Ru2TiSn (P4/mmm) by DFT-r2SCAN → distance to the convex hull 88 meV per atom, atomisation energy per atom 5.69 eV per atom, DOS at EF 0.02 per eV per atom, γ_band 0.20 mJ/(mol K²), volumetric mass density 9.99 g/cm3, formation energy per atom including spin-orbit coupling -0.556 eV per atom